Computed values

At the r2SCAN meta-GGA level, orthorhombic Sc3AlO6 (Cmc21, no. 36) (T = 300 K) shows a lattice thermal conductivity (a) of 4.7 W/(m K), a lattice thermal conductivity (b) of 3.3 W/(m K) and a lattice thermal conductivity (c) of 5.9 W/(m K). According to r2SCAN+rVV10, a Cu3Ge(001) (Pmmn)/KBrO3(11-20) (R3m) junction (remark: this method failed a lab check: work of separation) has a work of separation of 0.340 J/m². At the r2SCAN meta-GGA level, monoclinic BiSc3S6 (P21/m, no. 11) (T = 600 K) shows a cubic forces at classical thermal displacements percent of harmonic of 24, a four phonon percent of heat carrying phonons scattering of 18 and a tunnelling percent of conductivity of 47. According to r2SCAN meta-GGA, trigonal CaMoAsO6 (P312, no. 149) (same cell size and shape as BaMoAsO6) (remark: without LO-TO splitting) has a highest zone-center phonon of 694 cm-1. At the r2SCAN meta-GGA level, tetragonal La2Rh4PdAs3 (P-4m2, no. 115) shows a permittivity at 633 nm (ε1) of 0.65 and a permittivity at 633 nm (ε2) of 18. At the r2SCAN meta-GGA level, monoclinic Ni5Pt6In (P2/m, no. 10) shows a resistivity times mean free path along worst axis of 13.8 ×10⁻¹⁶ Ω m² and a spin polarisation of current of 64 %. According to r2SCAN meta-GGA, Pd2CuAl (P4/mmm) has a mean Bader basin volume (Pd) of 18.1 Å³, a mean Bader basin volume (Cu) of 11.5 Å³ and a mean Bader basin volume (Al) of 6.6 Å³. At the r2SCAN meta-GGA level, monoclinic NiAsF (P21, no. 4) shows a bulk modulus of 96 GPa. According to SevenNet-0 (machine-learned potential), tetragonal Ta2Re (I4/mmm, no. 139) has a shear modulus (Hill average) of 34.29 GPa, a Young's modulus (Hill average) of 97.86 GPa, an elastic constant C11 of 270.3 GPa, an elastic constant C12 of 231.2 GPa, an elastic constant C13 of 207.3 GPa and an elastic constant C33 of 222.8 GPa. At the r2SCAN meta-GGA level, Rb2LiVO4 (Cmc21) (at 300 K) shows a frequency below which heat is carried (50%) of 43 cm-1 and a frequency below which heat is carried (90%) of 179 cm-1. At the r2SCAN meta-GGA level, orthorhombic MgTi3N4 (Cmmm, no. 65) shows an electrons per atom (filled shells, Ti 3d) of 2.4, a band centre from the Fermi level (filled shells, Ti 3d) of -4.22 eV, an electrons per atom (filled shells, N 2p) of 4.3 and a band centre from the Fermi level (filled shells, N 2p) of -4.89 eV. According to r2SCAN with HSE06 band edges, a Ho dopant on a Ca site in baghdadite (Ca3ZrSi2O9) (lattice site 4e (0.12, 0.17, 0.09), growth environment where the defect forms most readily) (remark: further charges may be stable) has a formation energy with Fermi level at valence band top (charge +1) of -4.13 eV, a formation energy with Fermi level at valence band top (charge 0) of 0.77 eV and a formation energy with Fermi level at valence band top (charge -1) of 7.71 eV. At the r2SCAN meta-GGA level, monoclinic Li6NIBr2 (C2/m, no. 12) shows an energy above hull of 18 meV/atom, a cohesive energy of 2.97 eV/atom, a density of 2.85 g/cm³ and a formation energy with spin-orbit coupling of -1.151 eV/atom. At the r2SCAN meta-GGA level, hexagonal ZrGaAl (P-6m2, no. 187) shows a resistivity times mean free path along worst axis of 32.5 ×10⁻¹⁶ Ω m². At the HSE06+D3(BJ) level, monoclinic C38H22 (P21/c, no. 14) (remark: doubtful: the cell isn't fully relaxed) shows an electron effective mass of 3.03 m_e. According to r2SCAN meta-GGA, orthorhombic ScInTe3 (Cmc21, no. 36) has an electronic permittivity by r2SCAN of 9.65. According to r2SCAN+U, rhombohedral Pb8MnSi6O21 (R-3c, no. 167) (T = 300 K) has a lattice thermal conductivity (a) of 0.60 W/(m K), a lattice thermal conductivity (b) of 0.60 W/(m K) and a lattice thermal conductivity (c) of 0.96 W/(m K). According to r2SCAN meta-GGA, orthorhombic Ti3Rh5 (Pbam, no. 55) has an interband ε2 (3 eV) of 30 and an interband ε2 (5 eV) of 11. At the r2SCAN+U level, Rb3Ni2PaO6 (C2/m) shows an elastic constant (C11) of 163 GPa, an elastic constant (C12) of 74.5 GPa, an elastic constant (C13) of 47.6 GPa, an elastic constant (C22) of 154 GPa, an elastic constant (C23) of 48.8 GPa and an elastic constant (C33) of 193 GPa. At the r2SCAN meta-GGA level, monoclinic NaRuO2 (C2/m, no. 12) shows a mean Bader basin volume (Na) of 7.4 Å³, a mean Bader basin volume (Ru) of 12.3 Å³ and a mean Bader basin volume (O) of 11.7 Å³. At the r2SCAN, at 300 K with vibrations level, monoclinic Cu3AsSe3S (Cm, no. 8) shows a volume at 300 K with vibrations by r2SCAN of 20.80 Å³ per atom. At the r2SCAN shifted to the HSE06 gap level, melilite-type distrontium zinc disilicate shows a refractive index at long wavelengths of 1.65, an electronic permittivity of 2.73, a refractive index at 589 nm of 1.67, a birefringence at long wavelengths of 0.006, a birefringence at 589 nm of 0.006 and a Abbe number of 67. At the r2SCAN+rVV10 level, triclinic C11H18Cl3N2NbO2 (P-1, no. 2) shows an electron density of states mass of 16 m_e, an effective density of conduction states at 300 K of 1.6e+21 per cm³, a distance to the next conduction band of 0.04 eV, a hole mass of 10 m_e, a hole density of states mass of 11 m_e and an effective density of valence states at 300 K of 8.7e+20 per cm³. According to r2SCAN+rVV10, orthorhombic K(NH3)2NH2 (C2221, no. 20) (remark: without LO-TO splitting) has a highest zone-center phonon of 3474 cm-1. At the r2SCAN meta-GGA level, tetragonal La2Pd3AuGa4 (P-4m2, no. 115) shows a unscreened plasma energy of free electrons of 4.50 eV, a least unscreened plasma energy over polarisations of 3.29 eV, a lowest plasmon of 12.33 eV, a plasmonic quality −ε1/ε2 at 633 nm of 0.58, a sunlight absorbed by an opaque piece of 34 % and a daylight through a 10 nm film of 36 %. At the r2SCAN meta-GGA level, the (10-10) surface of C14 WBe2 (P63/mmc) shows a surface energy of 3.51 J/m2. At the r2SCAN+rVV10 level, orthorhombic Rb2TaI2Br4 (Fmmm, no. 69) shows an electron effective mass of 1.20 m_e. At the r2SCAN meta-GGA level, tetragonal ZrTiZn (P4/nmm, no. 129) shows a volume of 18.1 Å³/atom. At the r2SCAN+U level, orthorhombic MgMnO4 (C2221, no. 20) shows a volume of 11.9 Å³/atom. According to DFT-LDA, a 2D sheet of triclinic C3NH5Br (P-1, no. 2) (N = 2 layers) has a cleavage energy of 0.29 J/m2. According to r2SCAN meta-GGA, WCoNiRu (Pmmm) has a quadrupole coupling size (Ru) of 23.4 MHz and a highest NQR line (Ru) of 6.63 MHz. At the HSE06 hybrid DFT level, monoclinic BaHf2O5 (C2/m, no. 12) shows a calculated widest gap near the Fermi level of 5.111 eV and a calculated gap between filled and empty levels of 5.111 eV.